First-principles data

r²SCAN+rVV10 gives C13H14N6O3 in P-1, no. 2 a mean electron effective mass of 27.00 electron masses.
r²SCAN gives Cd2ZnPbSSe3 in Pm, no. 6 a mean electron effective mass of 0.42 electron masses.
r²SCAN+rVV10 gives Sr2SbCl in I4_1/amd, no. 141 a mean electron effective mass of 0.40 electron masses.
r²SCAN+rVV10 gives C22H16N2O2 in P-1, no. 2 a mean electron effective mass of 3.00 electron masses.
HSE06 with spin-orbit coupling where it matters, over all directions gives AcAgO2 (actinium silver oxide) in R-3m, no. 166 a mean electron effective mass of 0.63 electron masses.
r²SCAN+rVV10 predicts that YLiRb2Br6 elpasolite in Fm-3m, no. 225 has a mean electron effective mass of 1.70 electron masses.
GLLB-SC gives CTe2 in Pbcn, no. 60 (at p = 0.5 GPa) (remark: doubtful) a mean electron effective mass of 0.63 electron masses.
r²SCAN gives CaTeF6 in C2/m, no. 12 (remark: doubtful) a mean electron effective mass of 1.20 electron masses.
r²SCAN+rVV10 gives C6H10Cl6O2 in P2_1/c, no. 14 a mean electron effective mass of 5.50 electron masses.
r²SCAN+D3(BJ) gives CdTe (cadmium telluride) in R-3m, no. 166 a mean electron effective mass of 0.16 electron masses. As measured, CdTe (phase not stated) has an electron mass of 0.096 m_e (zone-centre band edge, estimated for 0 K).
PBEsol+D3(BJ) predicts that C32H22CuN8O4S4 in P1, no. 1 (remark: doubtful: the gap is so narrow that the bands may be inverted) has a mean electron effective mass of 2.84 electron masses.
r²SCAN gives K2Dy4Cu4Se9 in C2/m a mean electron effective mass of 0.63 electron masses.
GGA-PBEsol predicts that NaAg3HfS4 (sodium silver hafnium sulfide) in P-43m, no. 215 has a mean electron effective mass of 0.30 electron masses.
r²SCAN gives Sr2TeO5 in Cmcm, no. 63 a mean electron effective mass of 0.60 electron masses.
r²SCAN predicts that ordered Mg0.5Zn0.5SiSbAs in C2, no. 5 (remark: doubtful) has a mean electron effective mass of 0.17 electron masses.
r²SCAN gives AlSiAs3 in Pnma, no. 62 a mean electron effective mass of 0.28 electron masses.